Calculated properties

ScNbN$_2$ [R$\bar{3}$m] by DFT (PBEsol) → formation energy -1.7 eV atom⁻¹
Ca$_2$ScPt$_4$Ge$_3$ [P$\bar{4}$m2] by r2SCAN meta-GGA (remark: metallic, and in good metals electrons carry most of the heat) → Pugh's ratio B/G 4.99, longitudinal wave speed c$_L$ 3.72 km s⁻¹, v$_t$ 1.48 km s⁻¹, average sound velocity 1.67 km s⁻¹, θ$_{Debye}$ 186 K, minimum lattice thermal conductivity 0.52 W/mK
AlTe [C2/m] by AFQMC → cohesive energy per atom 3.477 eV atom⁻¹
HfTiN$_2$ [P4/mmm] by r2SCAN meta-GGA → average linear thermal expansivity at T = 300 K 7.0 ppm/K, mean coefficient of linear thermal expansion from 300 to 1000 K 8.3 ppm/K, fully quasi-harmonic thermal expansion coefficient at 300 K 7.3 ppm/K, electronic contribution to the thermal expansion coefficient 0.1 ppm/K, Gruneisen constant at 300 K 1.90, thermal pressure coefficient γ$_V$ at 300 K 5.8 MPa/K
CsNbN$_2$ [Fd$\bar{3}$m], electron transport by r2SCAN + SOC → thermoelectric power (TEP) at 300 K with doping of 1e+18 per cubic centimetre -444 μV/K, thermoelectric power (TEP) at 300 K with doping of 1e+19 per cubic centimetre -251 μV/K, thermoelectric power (TEP) at 300 K with doping of 1e+20 per cubic centimetre -94 μV/K, thermoelectric power (TEP) at 300 K with doping of 1e+21 per cubic centimetre -35 μV/K
Sc$_2$MnRh$_3$ [P$\bar{3}$m1] by r2SCAN meta-GGA (remark: metallic, and in good metals electrons carry most of the heat) → Pugh's ratio B/G 2.21, longitudinal wave speed c$_L$ 5.60 km s⁻¹, v$_t$ 2.98 km s⁻¹, average sound velocity 3.33 km s⁻¹, θ$_{Debye}$ 396 K, minimum lattice thermal conductivity 1.0 W/mK
Ir3PdSn4 [P2/m] by r2SCAN meta-GGA → average Bader volume of Ir 21.9 Å³, average Bader volume of Pd 19.3 Å³, average Bader volume of Sn 18.0 Å³
In$_4$Al$_2$NSb$_5$ [Pm] by r2SCAN meta-GGA → D(E) averaged from about 0.4 eV below to about 0.4 eV above E$_F$ 0.141 states/eV per atom
amorphous FeCoP (atomic ratio Fe:Co:P = 80:9:11) by r2SCAN meta-GGA (remark: a learned potential made the glass) → harmonic phonon specific heat at 500 K 0.451 J g⁻¹ K⁻¹, harmonic phonon specific heat at 600 K 0.456 J g⁻¹ K⁻¹
K$_2$EuF$_6$ [Immm], at 300 K by r2SCAN meta-GGA → 50% thermal conductivity accumulation frequency 45 cm^-1, 90% thermal conductivity accumulation frequency 146 cm^-1
FeHfF$_6$ [Immm] by r2SCAN+U → c-axis hole effective mass 21 m_0, m$_h$* along a 45 m_0, hole effective mass along the b axis 47 m_0
Pb(111) on LaPO4(001) (monazite structure) by r2SCAN+rVV10 (remark: this method failed a lab check: a work of adhesion's change between two substrates) → work of separation 0.39 J m-2, work of adhesion W$_{ad}$ (at most 2γ_metal) 0.39 J m-2, contact angle θ 99 °
Rb$_3$BeF$_5$ [I4/mcm] by r2SCAN meta-GGA → V$_{zz}$(Be) -0.016 ×10²¹ V/m², Be quadrupolar asymmetry parameter η$_Q$ 0.00, magnitude of the Be quadrupole coupling constant 0.021 MHz, highest NQR transition frequency for Be 0.010 MHz
MnBi2GeS6 [R3], neutral Mn-on-Bi antisite (site 2 of 2), 30-atom cell by rMS-RPBEl (remark: not the ground state; doubtful: the moment doesn't fit the electron count, so bands are partly filled on this k-mesh) → M$_{tot}$ per cell 15.12 μB, maximum site-projected spin moment 4.265 μB
Sc$_6$MoO$_{12}$ [R$\bar{3}$], electron transport by r2SCAN + SOC (remark: The electrons are so heavy that they may hop rather than move in bands, which the calculation assumes) → thermoelectric power (TEP) at 600 K with doping of 1e+18 per cubic centimetre -793 μV/K, thermoelectric power (TEP) at 600 K with doping of 1e+19 per cubic centimetre -594 μV/K, thermoelectric power (TEP) at 600 K with doping of 1e+20 per cubic centimetre -396 μV/K, thermoelectric power (TEP) at 600 K with doping of 1e+21 per cubic centimetre -196 μV/K
BiMn2O6 [P-31m] by r2SCAN+U → average volume per atom 11 A^3/atom
Zr$_2$VSi$_2$ [P4/mbm] by r2SCAN meta-GGA → magnetic moment 0.0 μ_B/atom
CoCu$_7$ [Fm$\bar{3}$m] by r2SCAN meta-GGA → shear modulus G 62 GPa, Young's modulus of elasticity 166 GPa
HgGeSe [C2/m] by HSE06 + SOC → Seebeck coefficient along the maximum-conductivity direction at zero doping and T = 300 K -18 μV/K, Seebeck coefficient along the maximum-conductivity direction at zero doping and T = 600 K -34 μV/K, Seebeck coefficient along the maximum-conductivity direction at zero doping and T = 900 K -46 μV/K, intrinsic thermopower along the second most conductive direction at 300 K -3 μV/K, intrinsic thermopower along the second most conductive direction at 900 K 1 μV/K
CoPtTaO6 [P42nm] by r2SCAN+U → formation energy -1.8 eV atom⁻¹
Sr$_4$AsPBr$_2$ [P2/m], at 600 K by r2SCAN+rVV10 → κ$_{lat}$ 0.95 W/mK, lattice contribution to thermal conductivity in the isotopically pure limit 0.95 W/mK, lattice thermal conductivity of a polycrystal with 100 nm grains 0.84 W/mK, thermal diffusivity of the lattice 0.74 mm²/s, volumetric heat capacity at constant volume 1.29 MJ/(m³ K), heat-capacity-weighted phonon–phonon linewidth in per cent of frequency 5.0
NdY$_3$S$_6$ [P2$_1$/m] by r2SCAN meta-GGA → ε$_{inf}$ 6.28, lattice contribution to the permittivity ε$_{latt}$ 9.17, index of refraction (n) 2.51, optical birefringence 0.046, R (below E$_g$) 0.184, electronic dipole polarizability 36.2 Å³ per formula unit
Ni$_2$Al$_2$Si [Pmmn] by r2SCAN meta-GGA → bare conduction-electron plasma energy E$_p$ 5.85 eV, lowest bare plasma energy over all polarisations 4.40 eV, lowest-energy plasmon 18.64 eV, solar absorptivity of the opaque material 42 %, luminous transmittance of a 10 nm thick film 40 %, energy width ΔE of the hyperbolic window 0.00 eV
amorphous GeAsSe (atomic ratio Ge:As:Se = 24:39:37) by r2SCAN+rVV10 (remark: a learned potential made the glass) → harmonic phonon specific heat at 500 K 0.322 J g⁻¹ K⁻¹, harmonic phonon specific heat at 600 K 0.324 J g⁻¹ K⁻¹
CaNi$_2$Sb$_2$ [I4/mmm] by r2SCAN meta-GGA → formation energy -0.5 eV atom⁻¹
β-NaFeO2-type LiGaSe$_2$ by r2SCAN meta-GGA → rms atomic displacement of lithium per Cartesian direction at 0 K 0.094 Å, rms atomic displacement of gallium per Cartesian direction at 0 K 0.045 Å, rms atomic displacement of selenium per Cartesian direction at 0 K 0.046 Å
SrCo$_4$Si$_6$ [I$\bar{4}$2m] by r2SCAN meta-GGA → Drude plasma frequency 2.48 eV, r.m.s. Fermi speed 2.97 ×10⁵ m/s, ρ·λ 26.4 ×10⁻¹⁶ Ω m², plasma frequency along the direction where it is lowest 1.53 eV, largest principal value of ω$_p$ 2.84 eV, ρλ along the most favorable axis 20.8 ×10⁻¹⁶ Ω m²
Li$_2$YPuF$_8$ [I$\bar{4}$] by r2SCAN shifted to the HSE06 gap → refractive index n (λ → ∞) 1.50, ε$_{inf}$ 2.25, index of refraction at 589 nm 1.51, long-wavelength Δn 0.020, birefringence value (Δn) at λ = 589 nm 0.021, ν$_d$ 91
Ca6RhBi2 [P-62m] by r2SCAN+rVV10 → Rh magnetic moment -0.21 μB, Bi magnetic moment 0.04 μB
Ce$_3$CI$_5$ [P$\bar{1}$], (010) surface plane, I termination above I and CeI by r2SCAN meta-GGA → surface energy 0.1 J m-2
c-BN(110)–Nb$_3$Sn interface by r2SCAN meta-GGA → interfacial energy σ 3.44 J m-2
C$_6$H$_2$K$_2$N$_2$O$_4$ [Pnma] by r2SCAN+rVV10 → minimum C–H interatomic distance 1.08 Å, minimum C–O interatomic distance 1.25 Å, minimum C–N interatomic distance 1.33 Å, minimum K–O interatomic distance 2.74 Å